We ran r²SCAN and r²SCAN+rVV10 on SrAs [P-62m] (remark: signs depend on the cell's orientation) and found that its r11 (ionic) is -0.06 pm/V.
When monoclinic selenium monosulfide [No. 5] is calculated with r²SCAN and r²SCAN+rVV10 (remark: signs depend on the cell's orientation), the r61 (ionic) is 0.79 pm/V, the r12 (ionic) is 0.55 pm/V, the r63 (ionic) is 0.03 pm/V, the r41 (ionic) is 0.71 pm/V, the r22 (ionic) is 0.90 pm/V and the r52 (ionic) is -0.23 pm/V.